We ran r2SCAN on U2PdGa3 [P6/mmm, #191] and found that its largest atom-resolved magnetic moment is 2.58 μ_B, its spontaneous magnetization is 0.25 T and its absolute value of the spin polarization at EF is 34 %.
We ran r2SCAN+U on Ni2IrO5 [P21/c, #14] (remark: the magnetic order is undecided) and found that its largest atom-resolved magnetic moment is 1.44 μ_B, its spontaneous magnetization is 0.24 T and its absolute value of the spin polarization at EF is 61 %.
We ran r2SCAN+rVV10 on Y2CuSe [R-3m] (remark: the magnetic order is undecided) and found that its largest atom-resolved magnetic moment is 0.07 μ_B, its spontaneous magnetization is 0.00 T, its absolute value of the spin polarization at EF is 0.00 % and its energy advantage of parallel spin alignment over the best alternative arrangement is -2 meV per magnetic atom.
We ran r2SCAN+rVV10 on AlTi2V2N3 [P63/mmc] and found that its largest atom-resolved magnetic moment is 0.89 μ_B, its spontaneous magnetization is 0.00 T, its absolute value of the spin polarization at EF is 0.00 % and its energy advantage of parallel spin alignment over the best alternative arrangement is -51 meV per magnetic atom.
We ran r2SCAN+U on Cu2NiO3 [Pmmn] and found that its largest atom-resolved magnetic moment is 1.66 μ_B, its spontaneous magnetization is 0.00 T and its energy advantage of parallel spin alignment over the best alternative arrangement is -81 meV per magnetic atom.
When Fe3IrCd [C2/m] is calculated with r2SCAN (remark: the magnetic order is undecided), the largest atom-resolved magnetic moment is 3.14 μ_B, the spontaneous magnetization is 1.51 T, the absolute value of the spin polarization at EF is 13 % and the energy advantage of parallel spin alignment over the best alternative arrangement is 0.0 meV per magnetic atom.
We ran HSE06 on MnTeO3 [Pnma, #62] and found that its largest atom-resolved magnetic moment is 4.27 μ_B, its spontaneous magnetization is 0.00 T and its energy advantage of parallel spin alignment over the best alternative arrangement is -20 meV per magnetic atom.
We ran r2SCAN on Fe2Ni [Cmcm, #63] and found that its largest atom-resolved magnetic moment is 3.05 μ_B, its spontaneous magnetization is 2.20 T, its absolute value of the spin polarization at EF is 34 % and its energy advantage of parallel spin alignment over the best alternative arrangement is 97 meV per magnetic atom.
We ran r2SCAN on Ca3Nb4O14 [R-3m, #166] (remark: the magnetic order is undecided) and found that its largest atom-resolved magnetic moment is 0.83 μ_B, its spontaneous magnetization is 0.08 T and its energy advantage of parallel spin alignment over the best alternative arrangement is 0.0 meV per magnetic atom.
When Fe11Co5 [P4/mmm, #123] is calculated with r2SCAN, the largest atom-resolved magnetic moment is 2.92 μ_B, the spontaneous magnetization is 2.47 T and the absolute value of the spin polarization at EF is 33 %.
We ran r2SCAN on Fe2Ir [Cmcm, #63] and found that its largest atom-resolved magnetic moment is 3.21 μ_B, its spontaneous magnetization is 2.09 T, its absolute value of the spin polarization at EF is 31 % and its energy advantage of parallel spin alignment over the best alternative arrangement is 76 meV per magnetic atom.
When HfMn2Ga5 [I4/mmm, #139] is calculated with r2SCAN (remark: the magnetic order is undecided), the largest atom-resolved magnetic moment is 3.24 μ_B, the spontaneous magnetization is 0.58 T, the absolute value of the spin polarization at EF is 23 % and the energy advantage of parallel spin alignment over the best alternative arrangement is 2 meV per magnetic atom.